First-principles data

a symmetry test for piezoelectricity gives Cs<sub>5</sub>Ta<sub>2</sub>Nb<sub>3</sub>O<sub>10</sub>F<sub>10</sub> (space group I4/m, no. 87) a highest thin-film figure of merit for energy harvesting (e31,f²/ε) of 0.0 GPa, a hydrostatic piezoelectric charge coefficient of 0.0 pC/N, a highest piezoelectric charge constant in shear of 0.0 pC/N and a maximum thickness-shear mode (TSM) coupling k² of 0.0 %.